DFT results

Compound  Symmetry  System  Functional  Remark  Result  expt.
Ga3Ti on amorphous Al2O3  -  -  r2SCAN meta-GGA  a learned potential made the glass  metal work function after separation from the dielectric 4.217 eV; work of adhesion Wad for rigid separation 0.901 J/m²  -
BaMg8Al4  I4/mmm  -  r2SCAN meta-GGA  -  shear elastic modulus 32.8 GPa; Young's modulus of elasticity 79.4 GPa; Poisson's ratio σ 0.21; ρ 2.51 g/cm³; bulk modulus −V(∂P/∂V) 45.9 GPa; A^U 0.15  -
GaGeMo  P3212  -  r2SCAN meta-GGA  -  compression modulus 175 GPa  -
dysprosium nickel borocarbide  I4/mmm  -  r2SCAN meta-GGA  -  imaginary dielectric function ε2 (interband only) at 3 eV 12; imaginary dielectric function ε2 (interband only) at 5 eV 5.6  -
ThNBr  P4/nmm  S on N's site, in the growth that favours it most  r2SCAN+rVV10 with HSE06 band edges  -  formation energy at the VBM for charge state +1 -0.89 eV; formation energy at the VBM for charge state 0 2.71 eV  -
CrK2O3  C2/c  -  r2SCAN+U  -  energy above the ground-state hull 14 meV atom⁻¹; ρ 3.22 g/cm³  -
ClO8Pb2Se2V  P21  -  r2SCAN meta-GGA  -  shear elastic modulus 24.5 GPa; Young's modulus of elasticity 61.4 GPa; Poisson's ratio σ 0.25; ρ 5.88 g/cm³; bulk modulus −V(∂P/∂V) 39.1 GPa; A^U 0.79  ClO8Pb2Se2V (monoclinic): density = 5.926 g/cm³ (calculated from X-ray cell)
Ag2BiGa  R-3m  -  r2SCAN meta-GGA  -  electric field gradient (EFG) Vzz at silver nuclei 3.04 ×10²¹ V/m²; silver electric field gradient (EFG) asymmetry parameter 0.00; electric field gradient (EFG) Vzz at gallium nuclei 11.8 ×10²¹ V/m²; gallium electric field gradient (EFG) asymmetry parameter 0.00; magnitude of the Ga quadrupole coupling constant 48.6 MHz; highest nuclear quadrupole resonance frequency of gallium 24.3 MHz  -
IrNbTa6  Cmmm  -  r2SCAN meta-GGA  -  DOS(EF) (with SOC) 0.93 per eV per atom; E_coh with spin-orbit coupling 7.47 eV per atom  -
Pd3Pt3Sn2  Pmmm  -  r2SCAN meta-GGA  -  mean Pd Bader volume 15.4 Å3; mean Pt Bader volume 18.0 Å3; mean Sn Bader volume 14.4 Å3  -
Al2Ca2Se5  P-3m1  +1.5% (0001) biaxial strain, out-of-plane dimension fixed  rVV10  -  lowest zone-center optical phonon frequency (negative if imaginary) 36.28 1/cm  -
CeO4Sn  P4/mmm  -  HISS  without LO-TO splitting  highest optical phonon frequency at Γ 676 1/cm  -
cubic Ca2Sn  Fm-3m  -2% uniaxial strain along [001]  PBEsol on HSE06 bands+SOC  -  directionally averaged electron mobility at 300 K 147.5 cm² V⁻¹ s⁻¹; electron mobility along the stress direction at 300 K 162.3 cm² V⁻¹ s⁻¹; average electron mobility perpendicular to the stress at 300 K 140.1 cm² V⁻¹ s⁻¹; hole mobility at 300 K averaged over x, y and z 12.51 cm² V⁻¹ s⁻¹; longitudinal hole mobility μh (along the stress, T = 300 K) 17.56 cm² V⁻¹ s⁻¹; mean hole mobility transverse to the applied stress at 300 K 9.980 cm² V⁻¹ s⁻¹  -
CdBr2/PdS2 vdW heterojunction  -  -  r2SCAN+rVV10 with HSE06 band edges  this method failed a lab check: barrier for holes  valence band step from CdBr2 to PdS2 1.73 eV  -
HfSiO4  I41/amd  P on Si's site next to a vacancy of Hf  PBE0  P_Si–v_Hf can rearrange into a lower defect; v_Hf(-4) may not be converged  E_bind for (P_Si-V_Hf) (q = -3) formed from P_Si (q = +1) + V_Hf (q = -4) (positive means attraction) 1.72 eV  -
Ba2CdRuO6  C2/m  -  r2SCAN meta-GGA  -  worst-axis ρ0λ 41.4 ×10⁻¹⁶ Ω m²; transport spin polarization 100 %  -
hexagonal La2O3  P-3m1  Al on La's site next to a vacancy of La  PBE0  the host may rearrange around Al_La–v_La(-1); Al_La–v_La can rearrange into a lower defect; the host may rearrange around v_La(-1)  E_bind for (Al_La-V_La) (q = -1) formed from Al_La (q = 0) + V_La (q = -1) (positive means attraction) 0.44 eV  -
KS5Ta  P21/c  S vacancy, at (0.2, 0.22, 0.81), Wyckoff 4e, for the growth condition that minimizes the defect's E_f  r2SCAN with HSE06 band edges  further charges may be stable  formation energy for EF in the middle of the band gap 0.35 eV  -
Ir6MnTi  P4/mmm  -  r2SCAN+SOC  -  magnetocrystalline anisotropy coefficient -6.05 MJ/m³; magnetocrystalline anisotropy energy -4.3 meV per magnetic atom  -
Au4Ba5Sr  C2/m  -  r2SCAN meta-GGA  -  cell volume per atom 43.2 Å^3/atom  -
Ba2Bi6Pt  P-3m1  -  r2SCAN+rVV10  -  shear elastic modulus 7.3 GPa; Young's modulus of elasticity 20.8 GPa; Poisson's ratio σ 0.43; ρ 9.96 g/cm³; bulk modulus −V(∂P/∂V) 48.4 GPa; A^U 2.6  -
CaLi3MnN3  R-3  -  r2SCAN meta-GGA  -  shortest Mn–N bond length 1.75 Å; shortest Li–N bond length 1.99 Å; shortest Ca–N bond length 2.50 Å  -
Heusler GaMnRu2  Fm-3m  -  DFT (PBE)  in its own antiferromagnetic order  magnetization M 0.00 μB per atom  -
CoNi9Pt2  P4/mmm  uniaxial strain ∥ [100]: +0.8%  r2SCAN meta-GGA  -  length of lattice vector c 10.59 Å; ρ 11.75 g/cm³; mean nearest-neighbour distance 2.495 Å; min. Pt–1NN distance 2.552 Å; longest Pt bond length in the first coordination shell 2.579 Å; mean ε_trans -0.288 %  -
Ba5O2Sb2  P4/mmm  -  r2SCAN+SOC  The undoped crystal's own electrons and holes change the coefficient by 10 μV/K or more up to 10¹⁸ per cm³ at 600 K and up to 10¹⁹ at 900 K, and the second set's often at heavier doping and lower temperature too. Those values hang on the gap, and on giving electrons and holes the same relaxation time. r2SCAN usually makes a gap too narrow. HSE06 gives these bands a gap of 0.68 eV  S_undoped(600 K) -10 uV/K; S_undoped(900 K) -23 uV/K  -
PbCrO4  Pnma  -  r2SCAN meta-GGA  -  me*[010] 0.69 m_0; electron effective mass along c 1.9 m_0; electron effective mass me* along the a direction 2.0 m_0  -
As2GaNi7Sb2  I4/mmm  -  r2SCAN meta-GGA  -  C_abs/V of a small sphere in water (400–700 nm) 17 μm²/μm³; C_abs/V of a small sphere in water (700–1350 nm) 3.2 μm²/μm³  -
C15 Pt2Sr  -  -  r2SCAN+rVV10  -  cell volume per atom 19.6 Å^3/atom  -
IrTiV2  P42/mmc  -  r2SCAN meta-GGA  -  electric field gradient (EFG) Vzz at titanium nuclei 5.72 ×10²¹ V/m²; titanium electric field gradient (EFG) asymmetry parameter 0.00; magnitude of the Ti quadrupole coupling constant 34.1 MHz; highest nuclear quadrupole resonance frequency of titanium 7.32 MHz; electric field gradient (EFG) Vzz at vanadium nuclei -1.59 ×10²¹ V/m²  -
Ba2Cu2Ga  Immm  -  r2SCAN meta-GGA  -  electric field gradient (EFG) Vzz at barium nuclei -2.63 ×10²¹ V/m²; barium electric field gradient (EFG) asymmetry parameter 0.17; magnitude of the Ba quadrupole coupling constant 15.0 MHz; highest nuclear quadrupole resonance frequency of barium 7.53 MHz; electric field gradient (EFG) Vzz at copper nuclei 4.26 ×10²¹ V/m²; copper electric field gradient (EFG) asymmetry parameter 0.59  -
HfRh2Zn  P4/mmm  -  r2SCAN meta-GGA  -  compression modulus 199 GPa  -
CoMn3Ni2O24P6  P1  -  r2SCAN+U  -  elastic stiffness C44 64.5 GPa; elastic stiffness C55 47.3 GPa; elastic stiffness C66 51.0 GPa; elastic stiffness C14 6.7 GPa; elastic stiffness C15 -18.0 GPa; elastic stiffness C16 12.7 GPa  -